[r2SCAN+U+rVV10] RbCeCo₂Cl₈ (space group R3̄, no. 148): VBM offset between the two spin channels = 1.40 eV, opposite-spin conduction band edge above the CBM = 0.45 eV
[r2SCAN+U] CsBaNpO₄ (space group I4mm, no. 107): VBM offset between the two spin channels = 1.51 eV, opposite-spin conduction band edge above the CBM = 0.46 eV
[r2SCAN+rVV10] NpO₂(IO₃)₂ (space group P2₁/c, no. 14): VBM offset between the two spin channels = 0.87 eV, opposite-spin conduction band edge above the CBM = 0.52 eV
[r2SCAN+U] KGaUCl6 (space group P-31c): VBM offset between the two spin channels = 0.53 eV, opposite-spin conduction band edge above the CBM = 0.89 eV
[r2SCAN+U] Tl2HgPuCl6 (space group R3): VBM offset between the two spin channels = 0.03 eV, opposite-spin conduction band edge above the CBM = 1.08 eV
[r2SCAN+rVV10] Ce4N2Te3 (space group Pnma): VBM offset between the two spin channels = 0.75 eV, opposite-spin conduction band edge above the CBM = 0.12 eV
[r2SCAN+U] CsBe₂VF₈ (space group R3̄, no. 148): VBM offset between the two spin channels = 2.37 eV, opposite-spin conduction band edge above the CBM = 1.29 eV
[r2SCAN+U] Pu(HSO4)2(SO4) (space group P-1): VBM offset between the two spin channels = 0.04 eV, opposite-spin conduction band edge above the CBM = 1.05 eV
[r2SCAN+rVV10] C₈H₁₀CoN₄O₆S₂ (space group P1̄, no. 2): VBM offset between the two spin channels = 0.32 eV, opposite-spin conduction band edge above the CBM = 0.97 eV
[r²SCAN] Ca₂NpS₄ (space group Pbam, no. 55): VBM offset between the two spin channels = 0.86 eV, opposite-spin conduction band edge above the CBM = 0.91 eV
[r2SCAN+rVV10] C₂₈H₃₂MnN₁₀O₈ (space group P1̄, no. 2): VBM offset between the two spin channels = 1.80 eV, opposite-spin conduction band edge above the CBM = 0.01 eV